MnRh4Zn3 (space group Pmmm) / r²SCAN / elastic modulus c44: 52.7 GPa / elastic modulus c55: 117 GPa / elastic modulus c66: 117 GPa